Calculated properties

When rock-salt HfN is calculated with r²SCAN-L, the unit cell volume is 93.44 Å³ and the number of formula units Z is 4.

We ran r²SCAN on Br2 Cd1 F1 K1 in No. 11 and found that its conventional cell volume (10 atoms) is 286.4 Å³.

When Ir2 O9 Sr3 in No. 167 is calculated with r²SCAN, the volume of the unit cell (hexagonal axes) is 1093 Å³ and the number of formula units Z is 6.

When Mg2 Sc1 in No. 65 is calculated with r²SCAN, the cell volume V (Z = 4) is 276.4 Å³.

When O13 P3 Ti3 in No. 11 is calculated with r²SCAN, the volume of the conventional unit cell is 494.0 Å³, the number of formula units Z is 2 and the volume per atom is 13.00 Å³.

We ran SCAN on Hg3 S2 Te2 Zn1 in No. 156 and found that its volume of the conventional unit cell is 226.9 Å³ and its number of atoms in the cell is 8.

When Ba2MgSn3 in Cm is calculated with r²SCAN, the conventional cell volume (Z = 2) is 424.8 Å³.

We ran r²SCAN+rVV10 on half-Heusler LiMgBi and found that its unit-cell volume is 306.1 Å³ and its number of atoms in the cell is 12.

When WVSi2 in Pmm2 is calculated with r²SCAN+rVV10, the unit cell volume is 55.24 Å³ and the number of formula units Z is 1.

We ran HSE on Ir3 O8 Sn1 in No. 71 and found that its unit cell volume (24 atoms) is 260.8 Å³.

We ran PET-OMAD-S+D3(BJ) (machine-learned potential) on BaCdF2Cl2 in R-3m and found that its unit cell volume (hexagonal axes) is 411.9 Å³ and its number of formula units Z is 3.

We ran LDA on InGa3P3Sb in P3m1 and found that its unit-cell volume (8 atoms) is 183.0 Å³.